## rhombohedral InScN2 (R-3m, #166)
PBEsol results
conventional cell volume (hexagonal axes): 142.1 Å³
number of atoms in the cell: 12

## orthorhombic ZnBeSe2 (Pmc21, #26)
r²SCAN results
unit-cell volume: 158.8 Å³
number of atoms in the cell: 8

## cubic Ga16Pd7Zr6 (Fm-3m, #225)
r²SCAN results
unit cell volume: 1933 Å³
number of formula units Z: 4
volume per atom: 16.66 Å³

## Cs3F2Cl (P-3m1)
PET-MAD-S 1.6 (machine-learned potential) results
unit cell volume: 188.9 Å³
number of formula units Z: 1
volume per atom: 31.49 Å³

## tetragonal Hg4MgSe2Te3 (I-4m2, #119)
PBEsol results
conventional cell volume (20 atoms): 630.2 Å³

## orthorhombic AlSr2TlO5 (Ima2, #46)
HSE06 results
unit-cell volume (36 atoms): 531.7 Å³
volume per atom: 14.77 Å³

## orthorhombic vanadium(V) oxide (V2O5) (Cmcm, #63)
r2SCAN+rVV10 results
unit cell volume: 306.9 Å³
number of formula units Z: 4

## tetragonal BiGaHg2 (I-42d, #122)
r2SCAN+rVV10 results
cell volume V: 403.8 Å³
number of atoms in the cell: 16

## Ga4P5H3 (P1)
r²SCAN results
unit cell volume (Z = 1): 211.0 Å³

## orthorhombic HfTiSi2 (Pmc21, #26)
PET-OMat-S (machine-learned potential) results
cell volume V: 129.1 Å³
number of formula units Z: 2

## trigonal PuMn2Sr3O9 (P-3m1, #164)
r2SCAN+U results
cell volume V (15 atoms): 190.8 Å³

## ScAlN2 (R3m)
PBEsol results
volume of the conventional unit cell (hexagonal axes, 12 atoms): 147.9 Å³

## Ba2Pd2TeSe (C2/m)
HSE06 results
unit-cell volume: 658.6 Å³
number of formula units Z: 4

## (NSF3)15(PSF3) (Cm)
HSE06+D3 results
cell volume (Z = 2): 2571 Å³

## Pt2Bi3 (R-3)
r²SCAN results
unit cell volume (hexagonal axes): 764.4 Å³
number of formula units Z: 6

## hexagonal Ni12Ho2As7 (P-6, #174)
PBE results
volume of the unit cell: 289.2 Å³
number of formula units Z: 1

## tetragonal palladium diarsenide (PdAs2) (I4/mmm, #139)
vdW-DF-cx results
unit cell volume: 106.3 Å³
number of atoms in the cell: 6

## K2AgTaS4 (Fddd)
PBEsol results
conventional cell volume: 1715 Å³
number of atoms in the cell: 64

## cubic Mg26AgSe26At (F-43m, #216)
HSEsol results
conventional cell volume: 5674 Å³
number of atoms in the cell: 216
volume per atom: 26.27 Å³

## zinc-blende GaAs (F-43m)
PET-OMat-S (machine-learned potential) results
conventional cell volume (Z = 4): 190.6 Å³

## CsCl-type cobalt monosilicide
r²SCAN results
cell volume V: 21.26 Å³
number of formula units Z: 1

## tetragonal Al2InScN4 (I-42m, #121)
PBE results
volume of the conventional unit cell: 205.0 Å³
number of atoms in the cell: 16

## rhombohedral NaICl2 (R-3m, #166)
PBE results
volume of the unit cell (hexagonal axes): 409.4 Å³
number of formula units Z: 3
volume per atom: 34.12 Å³

## monoclinic CSi2O6 (C2, #5)
PBEsol results
volume of the conventional unit cell (Z = 2): 185.0 Å³